Simulation summary

When Nd on Ga's site in GaAl3O6 (space group P-1) (in the growth that favours it most) is calculated with r2SCAN with HSE06 band edges, the E<sub>f</sub>(q = +1, E<sub>F</sub> = E<sub>VBM</sub>) is 2.34 eV and the E<sub>f</sub>(q = 0, E<sub>F</sub> = E<sub>VBM</sub>) is 3.39 eV. We ran r2SCAN with HSE06 band edges on a H<sub>i</sub> center in hexagonal Ca<sub>3</sub>SbBO<sub>3</sub> (space group P6<sub>3</sub>/mmc, hexagonal) (at the chemical potential limit most favorable to the defect) and found that its E<sub>f</sub>(q = +1, E<sub>F</sub> = E<sub>VBM</sub>) is 0.60 eV, its E<sub>f</sub>(q = 0, E<sub>F</sub> = E<sub>VBM</sub>) is 1.68 eV and its E<sub>f</sub>(q = -1, E<sub>F</sub> = E<sub>VBM</sub>) is 2.91 eV. When an As<sub>P</sub> center in trigonal CaIr<sub>2</sub>P<sub>2</sub> (space group P3<sub>2</sub>21, trigonal) (at the chemical potential limit most favorable to the defect) is calculated with r2SCAN with HSE06 band edges, the E<sub>f</sub>(q = 0, E<sub>F</sub> = E<sub>VBM</sub>) is 0.20 eV. When a H<sub>i</sub> center in tetragonal Zn<sub>3</sub>P<sub>2</sub>S<sub>8</sub> (space group P-4n2, tetragonal) (at the chemical potential limit most favorable to the defect) is calculated with r2SCAN with HSE06 band edges, the E<sub>f</sub>(q = +1, E<sub>F</sub> = E<sub>VBM</sub>) is -0.25 eV, the E<sub>f</sub>(q = 0, E<sub>F</sub> = E<sub>VBM</sub>) is 1.91 eV and the E<sub>f</sub>(q = -1, E<sub>F</sub> = E<sub>VBM</sub>) is 3.67 eV. We ran r2SCAN with HSE06 band edges on a Li<sub>i</sub> center in polar orthorhombic hafnium(IV) oxide (space group Pca2<sub>1</sub>, orthorhombic) (at the chemical potential limit most favorable to the defect) (remark: further charges may be stable) and found that its E<sub>f</sub>(q = +1, E<sub>F</sub> = E<sub>VBM</sub>) is -2.78 eV and its E<sub>f</sub>(q = 0, E<sub>F</sub> = E<sub>VBM</sub>) is 2.42 eV. We ran r2SCAN with HSE06 band edges on As on Sb's site in RhSb2 (space group P21/c) (site 4e at 0.16 0.14 0.83, in the growth that favours it most) and found that its E<sub>f</sub>(q = 0, E<sub>F</sub> = E<sub>VBM</sub>) is 0.21 eV and its E<sub>f</sub>(q = -2, E<sub>F</sub> = E<sub>VBM</sub>) is 0.93 eV. We ran r2SCAN with HSE06 band edges on Er substituting for Ag in tetragonal BeAg2GeS4 (space group I-4) (Wyckoff 2c, x = 0, y = 0.5, z = 0.25, in the chemical potential limit that most favors the defect) (remark: further charges may be stable) and found that its E<sub>f</sub>(q = +2, E<sub>F</sub> = E<sub>VBM</sub>) is -0.30 eV, its E<sub>f</sub>(q = +1, E<sub>F</sub> = E<sub>VBM</sub>) is 1.36 eV and its E<sub>f</sub>(q = 0, E<sub>F</sub> = E<sub>VBM</sub>) is 2.87 eV. When a Bi<sub>i</sub> center in orthorhombic bismuth tungsten oxide (Bi<sub>2</sub>WO<sub>6</sub>) (space group Pca2<sub>1</sub>, orthorhombic) (at the chemical potential limit most favorable to the defect) is calculated with r2SCAN with HSE06 band edges (remark: further charges may be stable), the E<sub>f</sub>(q = +5, E<sub>F</sub> = E<sub>VBM</sub>) is -5.01 eV, the E<sub>f</sub>(q = +4, E<sub>F</sub> = E<sub>VBM</sub>) is -3.66 eV, the E<sub>f</sub>(q = +3, E<sub>F</sub> = E<sub>VBM</sub>) is -2.58 eV and the E<sub>f</sub>(q = +1, E<sub>F</sub> = E<sub>VBM</sub>) is 2.66 eV. When a Vac<sub>O</sub> center in burpalite (Na<sub>2</sub>CaZrSi<sub>2</sub>O<sub>7</sub>F<sub>2</sub>) (Wyckoff 4e, fractional coordinates (0.13, 0.52, 0.23), defect formation energy minimized over allowed chemical potentials) is calculated with r2SCAN with HSE06 band edges (remark: further charges may be stable), the E<sub>f</sub>(q = +2, E<sub>F</sub> = E<sub>VBM</sub>) is -6.27 eV, the E<sub>f</sub>(q = +1, E<sub>F</sub> = E<sub>VBM</sub>) is -2.12 eV and the E<sub>f</sub>(q = 0, E<sub>F</sub> = E<sub>VBM</sub>) is 1.12 eV. We ran r2SCAN with HSE06 band edges on an Al<sub>Hf</sub> center in hexagonal K<sub>2</sub>HfH<sub>6</sub> (space group P-62m, hexagonal) (host decomposition products as atomic reservoirs) and found that its E<sub>f</sub>(q = +3, E<sub>F</sub> = E<sub>VBM</sub>) is -1.13 eV, its E<sub>f</sub>(q = +2, E<sub>F</sub> = E<sub>VBM</sub>) is 0.70 eV, its E<sub>f</sub>(q = +1, E<sub>F</sub> = E<sub>VBM</sub>) is 0.70 eV, its E<sub>f</sub>(q = 0, E<sub>F</sub> = E<sub>VBM</sub>) is 4.26 eV and its E<sub>f</sub>(q = -1, E<sub>F</sub> = E<sub>VBM</sub>) is 6.87 eV. We ran r2SCAN+rVV10 with HSE06 band edges on Tl on Pb's site in rock-salt PbTe (space group Fm-3m) (in the growth that favours it most) (remark: further charges may be stable) and found that its E<sub>f</sub>(q = +1, E<sub>F</sub> = E<sub>VBM</sub>) is 0.55 eV and its E<sub>f</sub>(q = -1, E<sub>F</sub> = E<sub>VBM</sub>) is 0.40 eV. We ran r2SCAN+rVV10 with HSE06 band edges on a Vac<sub>Ba</sub> center in tetragonal Ba<sub>3</sub>InSe<sub>4</sub>Br (space group I4/mcm, tetragonal) (Wyck. 8h, x/a = 0.15, y/b = 0.65, z/c = 0, allowed chemical potentials that minimize the defect's E<sub>f</sub>) (remark: further charges may be stable) and found that its E<sub>f</sub>(q = +2, E<sub>F</sub> = E<sub>VBM</sub>) is 0.07 eV, its E<sub>f</sub>(q = 0, E<sub>F</sub> = E<sub>VBM</sub>) is 1.36 eV, its E<sub>f</sub>(q = -1, E<sub>F</sub> = E<sub>VBM</sub>) is 2.08 eV and its E<sub>f</sub>(q = -2, E<sub>F</sub> = E<sub>VBM</sub>) is 2.98 eV. When Pr on Er's site in Er2HfS5 (space group Pnma) (in the growth that favours it most) is calculated with r2SCAN with HSE06 band edges, the E<sub>f</sub>(q = +2, E<sub>F</sub> = E<sub>VBM</sub>) is 0.97 eV and the E<sub>f</sub>(q = 0, E<sub>F</sub> = E<sub>VBM</sub>) is 0.04 eV. When a Cl<sub>O</sub> center in monoclinic ordered Hg<sub>0.5</sub>Cd<sub>0.5</sub>O (space group C2/m, monoclinic) (host decomposition products as atomic reservoirs) is calculated with r2SCAN with HSE06 band edges (remark: further charges may be stable; The perfect crystal gains by a distortion that a defect or a carrier set off in another calculation, so it is probably unstable at 0 K, and these numbers are for the undistorted form), the E<sub>f</sub>(q = 0, E<sub>F</sub> = E<sub>VBM</sub>) is 2.06 eV and the E<sub>f</sub>(q = -1, E<sub>F</sub> = E<sub>VBM</sub>) is 4.58 eV. We ran r2SCAN+rVV10 with HSE06 band edges on a Mg<sub>La</sub> center in rhombohedral KLaTe<sub>2</sub> (space group R-3m, rhombohedral) (at the chemical potential limit most favorable to the defect) and found that its E<sub>f</sub>(q = +1, E<sub>F</sub> = E<sub>VBM</sub>) is 0.97 eV, its E<sub>f</sub>(q = 0, E<sub>F</sub> = E<sub>VBM</sub>) is 1.08 eV and its E<sub>f</sub>(q = -1, E<sub>F</sub> = E<sub>VBM</sub>) is 1.63 eV. When a C<sub>O</sub> center in orthorhombic lithium metatantalate (LiTaO<sub>3</sub>) (space group Pnma, orthorhombic) (position 8d, fractional coordinates 0.2, 0.6, 0.71, growth limit with the lowest E<sub>form</sub> for this defect) is calculated with r2SCAN with HSE06 band edges, the E<sub>f</sub>(q = +4, E<sub>F</sub> = E<sub>VBM</sub>) is -6.96 eV, the E<sub>f</sub>(q = +2, E<sub>F</sub> = E<sub>VBM</sub>) is -1.13 eV, the E<sub>f</sub>(q = +1, E<sub>F</sub> = E<sub>VBM</sub>) is 2.05 eV, the E<sub>f</sub>(q = -1, E<sub>F</sub> = E<sub>VBM</sub>) is 7.31 eV and the E<sub>f</sub>(q = -2, E<sub>F</sub> = E<sub>VBM</sub>) is 10.41 eV. When a Vac<sub>Sn</sub> center in tetragonal Al<sub>2</sub>Sn(BO<sub>3</sub>)<sub>2</sub>F<sub>2</sub> (space group I4<sub>1</sub>/amd, tetragonal) (at the chemical potential limit most favorable to the defect) is calculated with r2SCAN with HSE06 band edges (remark: further charges may be stable), the E<sub>f</sub>(q = -1, E<sub>F</sub> = E<sub>VBM</sub>) is 5.13 eV and the E<sub>f</sub>(q = -2, E<sub>F</sub> = E<sub>VBM</sub>) is 8.03 eV. When a Vac<sub>Zn</sub> center in orthorhombic La<sub>2</sub>Zn<sub>2</sub>O<sub>5</sub> (space group Pnma, orthorhombic) (Wyckoff position 4c at (0.04, 0.25, 0.95), growth conditions giving the defect its lowest formation energy) is calculated with r2SCAN with HSE06 band edges, the E<sub>f</sub>(q = 0, E<sub>F</sub> = E<sub>VBM</sub>) is 2.73 eV, the E<sub>f</sub>(q = -1, E<sub>F</sub> = E<sub>VBM</sub>) is 2.75 eV and the E<sub>f</sub>(q = -2, E<sub>F</sub> = E<sub>VBM</sub>) is 2.83 eV. We ran r2SCAN+rVV10 with HSE06 band edges on a Co<sub>Al</sub> center in orthorhombic Sr<sub>2</sub>TbAlSe<sub>5</sub> (space group Cmc2<sub>1</sub>, orthorhombic) (at the chemical potential limit most favorable to the defect) and found that its E<sub>f</sub>(q = +2, E<sub>F</sub> = E<sub>VBM</sub>) is 0.89 eV, its E<sub>f</sub>(q = +1, E<sub>F</sub> = E<sub>VBM</sub>) is 0.60 eV, its E<sub>f</sub>(q = 0, E<sub>F</sub> = E<sub>VBM</sub>) is 0.75 eV, its E<sub>f</sub>(q = -1, E<sub>F</sub> = E<sub>VBM</sub>) is 1.51 eV and its E<sub>f</sub>(q = -2, E<sub>F</sub> = E<sub>VBM</sub>) is 3.88 eV. We ran r2SCAN with HSE06 band edges on a F<sub>O</sub> center in KTP-type potassium germanyl phosphate (4a (0.23, 0.55, 0.69), allowed μ<sub>i</sub> giving the lowest defect ΔH<sub>f</sub>) and found that its E<sub>f</sub>(q = +1, E<sub>F</sub> = E<sub>VBM</sub>) is -3.06 eV, its E<sub>f</sub>(q = 0, E<sub>F</sub> = E<sub>VBM</sub>) is 1.65 eV and its E<sub>f</sub>(q = -1, E<sub>F</sub> = E<sub>VBM</sub>) is 5.60 eV. We ran r2SCAN+rVV10 with HSE06 band edges on a Te<sub>Cd</sub> center in rhombohedral ordered Cd<sub>0.5</sub>Zn<sub>0.5</sub>Te (space group R3m, rhombohedral) (at the chemical potential limit most favorable to the defect) and found that its E<sub>f</sub>(q = +2, E<sub>F</sub> = E<sub>VBM</sub>) is 1.05 eV, its E<sub>f</sub>(q = +1, E<sub>F</sub> = E<sub>VBM</sub>) is 1.19 eV, its E<sub>f</sub>(q = 0, E<sub>F</sub> = E<sub>VBM</sub>) is 1.74 eV, its E<sub>f</sub>(q = -1, E<sub>F</sub> = E<sub>VBM</sub>) is 2.85 eV and its E<sub>f</sub>(q = -2, E<sub>F</sub> = E<sub>VBM</sub>) is 4.08 eV. When Si on Zn's site in Zn2SiO4-III (space group Pnma) (in the growth that favours it most) is calculated with r2SCAN with HSE06 band edges (remark: further charges may be stable), the E<sub>f</sub>(q = +2, E<sub>F</sub> = E<sub>VBM</sub>) is -4.38 eV. We ran r2SCAN with HSE06 band edges on a F<sub>O</sub> center in K2NiF4-type Ba<sub>2</sub>ZrO<sub>4</sub> (Wyckoff 4e, fractional coordinates (0, 0, 0.16), defect formation energy minimized over allowed chemical potentials) (remark: further charges may be stable) and found that its E<sub>f</sub>(q = +1, E<sub>F</sub> = E<sub>VBM</sub>) is -3.58 eV and its E<sub>f</sub>(q = 0, E<sub>F</sub> = E<sub>VBM</sub>) is 1.01 eV. We ran r2SCAN with HSE06 band edges on La vacancy in LaTaO4 (space group Cmc21) (in the growth that favours it most) (remark: further charges may be stable; The perfect crystal gains by a distortion that a defect or a carrier set off in the larger supercell, so it is probably unstable at 0 K, and these numbers are for the undistorted form) and found that its E<sub>f</sub>(q = -3, E<sub>F</sub> = E<sub>VBM</sub>) is 9.31 eV.